Simulation summary

At the r2SCAN level, Pt$_{5}$S$_{4}$ (P2$_{1}$/c) (remark: metallic, and in good metals electrons carry most of the heat) shows a bulk over shear modulus of 2.44, a longitudinal sound speed of 4.58 km/s, a transverse sound speed of 2.36 km/s, a mean sound speed of 2.64 km/s, a Debye temperature of 307 K and a minimum lattice thermal conductivity of 0.79 W/(m K).
According to r²SCAN+rVV10, Cs2Mg2SnTe4 (C2/m) has a quadrupole coupling size (Mg) of 4.54 MHz, a highest NQR line (Mg) of 1.28 MHz, a field gradient Vzz (Sn) of 12.1 ×10²¹ V/m² and a field gradient's asymmetry (Sn) of 0.06.
At the r2SCAN level, Cu$_{6}$SiO$_{8}$ (Fm-3m) (P = 6 GPa) shows a volume of 11.5 Å³/atom.
At the r2SCAN level, Sr$_{2}$In$_{3}$ (Cmce) shows an absorption of a small sphere in water (400 to 700 nm) of 20 μm²/μm³ and an absorption of a small sphere in water (700 to 1350 nm) of 4.6 μm²/μm³.